With DFT-HSE06, we obtain for monoclinic MoNbO<sub>8</sub>V (#8) a cell volume (22 atoms) of 297.0 Å³.
Calculations on trigonal Cl<sub>6</sub>Li<sub>2</sub>Pb (#162) with r2SCAN+rVV10 yield a unit cell volume of 196.7 Å³ and a number of formula units Z of 1.
Calculations on monoclinic AlNO<sub>2</sub>Si (#9) with DFT-r2SCAN yield a unit cell volume (Z = 4) of 201.6 Å³.
Calculations on cubic Cu<sub>4</sub>MgNd (#216) with DFT-r2SCAN yield a unit-cell volume (24 atoms) of 384.0 Å³.
Calculations on triclinic AgF<sub>4</sub>Ni (#2) with DFT-PBE yield a cell volume V of 251.5 Å³, a number of formula units Z of 3 and a volume per atom of 13.97 Å³.
Calculations on trigonal Br<sub>9</sub>Rb<sub>3</sub>Sb<sub>2</sub> (#164) with B3LYP yield a volume of the conventional unit cell of 578.2 Å³, a number of atoms in the cell of 14 and a volume per atom of 41.30 Å³.
With DFT-r2SCAN, we obtain for orthorhombic Ge<sub>3</sub>Y<sub>2</sub> (#69) a cell volume of 894.8 Å³ and a number of formula units Z of 8.
With DFT-r2SCAN, we obtain for cubic CoNi (#227) a unit cell volume of 339.2 Å³ and a number of formula units Z of 16.
Calculations on orthorhombic GeHfS<sub>8</sub>Si<sub>2</sub> (#35) with MACE-MPA-0 (machine-learned potential) yield a cell volume V (Z = 2) of 471.7 Å³.
Calculations on orthorhombic FrHPt (#63) with DFT-HSE06 yield a unit cell volume (12 atoms) of 334.4 Å³.
Calculations on rhombohedral BiHfMg<sub>2</sub>O<sub>6</sub> (#146) with DFT-PBEsol yield a cell volume (hexagonal axes) of 357.9 Å³ and a number of formula units Z of 3.
With SevenNet-l3i5 (machine-learned potential), we obtain for monoclinic Ca<sub>3</sub>Pd<sub>4</sub>Sn<sub>2</sub> (#12) a conventional cell volume of 416.1 Å³ and a number of formula units Z of 2.
Calculations on monoclinic GaSb<sub>3</sub>SnZn (#4) with r2SCAN+rVV10 yield a volume of the unit cell (Z = 4) of 723.6 Å³.
With DFT-r2SCAN, we obtain for hexagonal AsCTaTi (#187) a unit cell volume of 109.4 Å³ and a number of formula units Z of 2.
With PET-OMAD-S+D3(BJ) (machine-learned potential), we obtain for rhombohedral Cd<sub>3</sub>Hg<sub>2</sub>Se<sub>5</sub> (#160) a volume of the conventional unit cell (hexagonal axes, 30 atoms) of 825.0 Å³.
With r2SCAN+D3(BJ), we obtain for monoclinic InLuO<sub>3</sub> (#11) a volume of the unit cell of 147.6 Å³ and a number of atoms in the cell of 10.